Simulation summary

PBE+U run on TlNi3F7 (Imma) finished: volume of the conventional unit cell = 580.8 Å³, number of formula units Z = 4
PET-OMAD-S (machine-learned potential) run on NiAs-type CuSn (P63/mmc) finished: cell volume = 72.99 Å³, number of formula units Z = 2, volume per atom = 18.25 Å³
DFT (r2SCAN) run on GeTaN₃ (No. 11) finished: volume of the unit cell (Z = 4) = 244.4 Å³
DFT (PBE) run on rock-salt CsBr (No. 225) finished: volume of the unit cell = 404.3 Å³, number of atoms in the cell = 8, volume per atom = 50.54 Å³
DFT (PBEsol) run on sodium lithium tantalum sulfide (NaLiTa₂S₄) (No. 164) finished: cell volume V = 130.9 Å³, number of formula units Z = 1, volume per atom = 16.36 Å³
PET-OMat-S (machine-learned potential) run on Ca₂MgAu₂ intermetallic (No. 71) finished: unit-cell volume (10 atoms) = 249.7 Å³
DFT (PBE) run on molybdenum manganese boride (MoMn₂B₄) (No. 71) finished: unit cell volume = 119.1 Å³, number of atoms in the cell = 14
DFT (r2SCAN) run on rubidium tantalum oxide (Rb₈Ta₆O₁₉) (No. 87) finished: cell volume = 1281 Å³, number of formula units Z = 2